Calculated properties

At the r2SCAN level, SrNb4O8 [Cm] shows a C44 of 99.9 GPa, a C55 of 115 GPa, a C66 of 103 GPa, a C15 of -41.7 GPa, a C25 of -9.6 GPa and a C35 of -35.9 GPa.
At the r2SCAN level, Cs2In2(Te4O10)(TeO3)2 [#2] shows a C44 of 16.5 GPa, a C55 of 29.9 GPa, a C66 of 13.9 GPa, a C14 of -2.2 GPa, a C15 of 0.5 GPa and a C16 of 2.8 GPa.